Simulation summary

At the HSE06+D3 level, HfSe2IBr (space group C2) shows a net magnetic moment of 0.00 μB per formula unit.
According to r²SCAN, intermetallic Fe2Ni5Pt5 (space group C2/m) has a net magnetic moment of 12.34 μB per formula unit.
According to r2SCAN+D4, the lithium iridium arsenide Li3IrAs6 (space group R-3c) has a net magnetic moment of 0.00 μB per formula unit.
According to r2SCAN+U, the nickel palladium iridium oxide NiPdIrO6 (space group P-31c) has a net magnetic moment of 1.00 μB per formula unit.
At the r2SCAN+rVV10 level, barium hydroxide (space group Cm) shows a net magnetic moment of 0.00 μB per formula unit.
At the GGA-PBEsol level, the thallium cadmium chromium iodide TlCdCrI6 (space group P312) (remark: another spin order may be lower) shows a net magnetic moment of 3.00 μB per formula unit.
According to optB86b-vdW, R-phase bismuth ferrite has a net magnetic moment of 0.00 μB per formula unit.
According to PBE+U, the cesium rubidium chromium oxide Cs2Rb2Cr2O5 (space group C2/c) has a net magnetic moment of 0.00 μB per formula unit.
At the BEEF-vdW level, intermetallic HfPd6Sn (space group P4/mmm) shows a net magnetic moment of 0.00 μB per formula unit.
According to r2SCAN+U, cubic FeCsO2 has a net magnetic moment of 0.00 μB per formula unit.
According to r2SCAN+U, the silver palladium chromium fluoride AgPdCrF6 (space group F-43m) has a net magnetic moment of 5.00 μB per formula unit.
At the r²SCAN level, the calcium copper phosphide CaCu4P2 (space group R-3m) shows a net magnetic moment of 0.00 μB per formula unit.
At the r²SCAN level, Ni3CaSiB (space group P6/mmm) shows a net magnetic moment of 0.00 μB per formula unit.
At the WC level, CoAuAgIn (space group I-4m2) shows a net magnetic moment of 0.00 μB per formula unit.
According to r²SCAN, the cesium palladium chromium oxide CsPdCr2O8 (space group P-3) has a net magnetic moment of 0.00 μB per formula unit.
At the r²SCAN level, intermetallic CaAgGa (space group P-6m2) shows a net magnetic moment of 0.00 μB per formula unit.
At the r²SCAN level, rock-salt beryllium oxide shows a net magnetic moment of 0.00 μB per formula unit.
At the GGA-PBE level, the strontium magnesium osmium oxide Sr2MgOsO6 (space group Fm-3m) (remark: another spin order may be lower) shows a net magnetic moment of 1.97 μB per formula unit.
At the r²SCAN level, the barium cadmium arsenide Ba2CdAs2 (space group Ibam) shows a net magnetic moment of 0.00 μB per formula unit.
At the r²SCAN level, MnSnNBi (space group P3m1) (remark: not the ground state) shows a net magnetic moment of 4.40 μB per formula unit.
According to r²SCAN, the rubidium aluminum antimonide Rb6AlSb3 (space group P21/m) has a net magnetic moment of 0.00 μB per formula unit.
According to r²SCAN, the yttrium gallium silicide Y6GaSi2 (space group Immm) has a net magnetic moment of 0.00 μB per formula unit.
According to LDA, the titanium niobium tantalum oxide TiNb2TaO8 (space group Pm) has a net magnetic moment of 0.00 μB per formula unit.
At the r2SCAN+U level, NiMnO5S (space group C2/c) shows a net magnetic moment of 0.00 μB per formula unit.
At the LDA level, the manganese iron antimonide MnFeSb (space group P-62m) (remark: another spin order may be lower) shows a net magnetic moment of 4.59 μB per formula unit.
According to r²SCAN, AlMg2Sr2LiN4 (space group P21/m) has a net magnetic moment of 0.00 μB per formula unit.
According to r²SCAN, Mg6O7 (space group P4/mmm) has a net magnetic moment of 0.00 μB per formula unit.
According to r²SCAN, the barium praseodymium gallium sulfide Ba2PrGaS5 (space group Fmmm) (remark: 4f moments left out) has a net magnetic moment of 0.00 μB per formula unit.
At the r2SCAN+rVV10 level, intermetallic CrAu2 (space group I4/mmm) shows a net magnetic moment of 0.00 μB per formula unit.
According to GGA-PBE, the scandium titanium aluminum oxide ScTiAl2O6 (space group P-3m1) (remark: another spin order may be lower) has a net magnetic moment of 1.0 μB per formula unit.
At the GGA-PBEsol level, RuIrCo (space group P3m1) shows a net magnetic moment of 0.00 μB per formula unit.
According to r2SCAN+rVV10, silver gallium oxide (space group I-42d) has a net magnetic moment of 0.00 μB per formula unit.